Simulation summary

With HSE06 hybrid DFT, we obtain for NiAs2O6 [P-31m] an ω_max(Γ) in HSE06 without LO-TO splitting of 769 cm-1, a HSE06 I_IR of the most intense line of 2809 km/mol per formula unit, a volume-normalised total infrared band strength at the HSE06 level of 69.88 km/mol per Å³, a HSE06-calculated ratio of the strongest infrared line's strength to the summed strength of all lines of 46 % and a HSE06 frequency of the most intense IR mode of 574 cm-1.